| Formula | Space group | Case | Functional | Result |
|---|---|---|---|---|
| Ir6MnNb | P-6m2, no. 187 | - | DFT-r2SCAN | principal EFG component Vzz at the Nb site -2.76 ×10²¹ V/m²; Nb-site field-gradient asymmetry parameter 0.05; magnitude of e²qQ/h at the Nb site 21.3 MHz; highest ν_NQR(Nb) 3.56 MHz; principal EFG component Vzz at the Mn site 0.93 ×10²¹ V/m² |
| Co2GaLa2 | P4/mbm, no. 127 | - | DFT-r2SCAN | formation energy -0.12 eV per atom |
| B6O13Zn4 | I-43m, no. 217 | (1 1 0)-oriented surface | r2SCAN+rVV10 | surface energy per unit area 1.48 J/m^2 |
| Br6Cs4Pu | Cmce, no. 64 | - | r2SCAN+U | mean Cs Bader volume 40.2 Å^3; mean Pu Bader volume 24.9 Å^3; mean Br Bader volume 44.7 Å^3 |